formula  space group  functional  remark  total spin moment per formula unit [μB]
monoclinic Br6GeHgMo  C2/m  r2SCAN+rVV10  -  0.00
alpha-quartz-type gallium arsenate  P3121  DFT (r2SCAN)  -  0.00
rhombohedral F6VZn  R-3m  DFT (r2SCAN)  another spin order may be lower  1.00
orthorhombic NiO24Ti11  C222  r2SCAN+U  -  0.00